DFT results

tetragonal La₄ZrP₅ in No. 79 was studied in r2SCAN+rVV10, where its calculated Eg equals 0.00 eV. Within DFT-HSE06, orthorhombic Mg₂Al₄Si₅O₁₈ in No. 66 is found to have a calculated Eg of 6.72 eV. Within DFT-HSE06, a neutral hafnium-on-tantalum antisite defect (site 1 of 2) in monoclinic ordered Hf₀.₅Zr₁.₅TaN₃ in No. 8 (36-atom cell, from the pure elements) (remark: doubtful: it includes the strain energy of another functional's geometry) is found to have an E_form of -1.19 eV. Within r2SCAN+rVV10, Y2Te in C2/m is found to have an E_form of -1.03 eV per atom. Within r2SCAN+rVV10, rhombohedral Na₉RhSi₆O₁₈ in No. 146 is found to have an E_form of -2.41 eV per atom. Within r2SCAN+rVV10, monoclinic NaTlCuCl₆ in No. 5 is found to have a shortest Cu–Cl bond length of 2.31 Å, a shortest Tl–Cl bond length of 2.50 Å and a shortest Na–Cl bond length of 2.76 Å. monoclinic SrLaO₂(O₂) in No. 8 was studied in DFT-HSE06, where its calculated minimum vertical gap between the valence and conduction bands equals 2.08 eV. tetragonal MgZn₂WN₄ in No. 121 was studied in DFT-r2SCAN, where its u_rms,∥c(Mg, 298 K) equals 0.087 Å, its rms displacement of Mg perpendicular to c at 298 K equals 0.073 Å, its u_rms,∥c(Zn, 298 K) equals 0.079 Å, its rms displacement of Zn perpendicular to c at 298 K equals 0.078 Å, its u_rms,∥c(W, 298 K) equals 0.059 Å and its rms displacement of W perpendicular to c at 298 K equals 0.054 Å. Zr2ZnAl in Pmmm was studied in DFT-r2SCAN, where its unit cell dimension a equals 3.035 Å, its b lattice parameter equals 4.016 Å, its c-axis length equals 6.165 Å, its ρ equals 6.074 g/cm³ and its mean nearest-neighbour distance equals 2.947 Å. monoclinic Ca₂MnTiO₆ in No. 14 was studied in r2SCAN+U, where its mean linear CTE at 300 K (r2SCAN+U, full QHA) equals 9.3 10⁻⁶/K and its proportion of the positive part of the thermal expansion coefficient α at 300 K cancelled by phonons with Grüneisen parameter γ < 0, from r2SCAN with a Hubbard U correction equals 0.00 %. Within DFT-r2SCAN, HgTeO3 in P-1 is found to have an electron effective mass m* along a direction tilted 23° from the reciprocal axis a* of 0.78 m_0, an effective electron mass along a direction 19° from [010] of 0.94 m_0 and an electron m* at 12° relative to the c axis of 1.9 m_0. Within DFT-r2SCAN, monoclinic RhAu₂Zn₆ in No. 12 is found to have a volume-specific absorption cross-section σ_abs/V of a small sphere in H₂O (400–700 nm) of 14 μm²/μm³ and a volume-specific absorption cross-section σ_abs/V of a small sphere in H₂O (700–1350 nm) of 4.5 μm²/μm³. tetragonal Mg₂HfMoCo₄ in No. 123 (double counting: fixed, bands: pbesol, kelvin: 600) was studied in PBEsol+DMFT at 600 K with a fixed double counting, where its proportion of states on the magnetic ions at the poorer edge of the DMFT band gap, defined as 0 if the gap is absent or set by a broad band equals 0.00 %. Within r2SCAN+rVV10 with HSE06 band edges, an interstitial hydrogen atom in tetragonal ordered Cd₀.₅Zn₀.₅Se in No. 122 (in the growth that favours it most) is found to have an E_form (EF at midgap) of 1.70 eV. Within DFT-r2SCAN, monoclinic Sc₂Hf₂O₇ in No. 12 is found to have an ωLO,max of 1001 cm-1. Within DFT-r2SCAN, orthorhombic ordered LiTa₀.₅Nb₀.₅O₃ in No. 44 is found to have a mh* (harmonic average over directions) of 1.639 m_0. Within r2SCAN+rVV10, orthorhombic PdSe₂ is found to have an interband threshold energy Eib of 0.77 eV, an αs (opaque sample) of 57 %, a visible light transmittance of a 10 nm film of 30 %, a spectral extent of optical hyperbolicity of 0.00 eV and a ⟨ε2^inter⟩ (800–2500 nm) of 4.4. Within TASK, tetragonal Ga₂NAs in No. 115 is found to have a calculated Eg of 0.58 eV. Within DFT-r2SCAN, La8Ir3PtAu4 in R-3m is found to have a spectral extent of optical hyperbolicity of 0.00 eV and a ⟨ε2^inter⟩ (800–2500 nm) of 25. Within r2SCAN+rVV10 with HSE06 band edges, Pnma Ca2Si(011) on Fm-3m BaF2(110) is found to have a VBO (Ca₂Si relative to BaF₂) of 7.35 eV and a CBO (Ca₂Si relative to BaF₂) of -0.804 eV. tetragonal Pb₂LiCuS₂F₂ in No. 115 was studied in DFT-HSE06, where its calculated min. direct gap equals 1.962 eV and its mh* (harmonic average over directions) equals 1.399 m_0. Within DFT-PBEsol, a neutral interstitial hydrogen atom in monoclinic Ca₃Au₂Ga₇ in No. 12 (36-atom cell, from the pure elements) is found to have an E_form of 0.26 eV. tetragonal MgFePt₆ in No. 123 was studied in DFT-r2SCAN, where its max. atomic moment equals 3.56 Bohr magnetons, its spontaneous magnetization equals 0.46 T, its Fermi-level spin polarization magnitude equals 17 % and its energy of the lowest non-ferromagnetic order relative to the ferromagnetic state equals 29.3 meV per magnetic atom. Within r2SCAN + spin-orbit coupling, tetragonal SrCu₄Sn₂ in No. 140 (remark: The undoped crystal's own electrons and holes change the coefficient by 10 μV/K or more up to 10²¹ per cm³ at 300 K, up to 10²¹ at 600 K and up to 10²¹ at 900 K, and the second set's often at heavier doping and lower temperature too. Those values, of which some even have their sign reversed, hang on the overlap, and on giving electrons and holes the same relaxation time. r2SCAN can close a real gap) is found to have a Sa (undoped, 300 K) of -2 uV/K, a Sa (undoped, 600 K) of -4 uV/K, a Sa (undoped, 900 K) of -8 uV/K, a c-axis Seebeck coefficient αc (undoped, T = 300 K) of -1 uV/K, a c-axis Seebeck coefficient αc (undoped, T = 600 K) of 1 uV/K and a c-axis Seebeck coefficient αc (undoped, T = 900 K) of 3 uV/K. Within r2SCAN+rVV10, tetragonal GdAgTe₂ in No. 113 is found to have a shear modulus of 22 GPa and an elastic modulus of 57 GPa. Within DFT-r2SCAN, tetragonal Rh₃P₂ in No. 115 is found to have a PDOS(EF) of rhodium 4d orbitals per eV per atom of Rh of 0.50 and a PDOS(EF) of phosphorus 3p orbitals per eV per atom of P of 0.23. CuZn7Co15ThS32 in R3m was studied in DFT-r2SCAN, where its total magnetic moment per atom equals 0.00 μB/atom. Within DFT-r2SCAN, BaCa2Zn4 in Immm is found to have an absolute value of the nuclear quadrupole coupling constant of calcium of 0.723 MHz and a highest Ca NQR frequency of 0.151 MHz. Within r2SCAN+rVV10, amorphous 72.2SiO₂-11.1Al₂O₃-16.7CaO (mol%) (remark: a learned potential made the glass) is found to have a mass density of 2.455 g/cm³, a Young's modulus E of 68.480 GPa, an avg. CN of cations of 4.323, a mean bond distance of 1.814 Å and a ΔEf of -3.078 eV per atom. Within r2SCAN with HSE06 band edges, a CoSi₂/AlSb(001) Schottky junction (remark: this method failed a lab check: a barrier's change between two contacts on one III–V crystal; this method failed a lab check: a barrier's change between two nitrides or other such compounds on Si or Ge) is found to have a Schottky barrier height for electrons of 1.02 eV and a Schottky barrier height for holes of 0.55 eV. Within DFT-r2SCAN, orthorhombic Pd₂MnSi in No. 63 is found to have a spontaneous magnetization of 0.86 T and a Fermi-level spin polarization of 4 %. monoclinic Y₂BiSbTe₆ in No. 6 was studied in MN15-L, where its calculated min. direct gap equals 0.712 eV.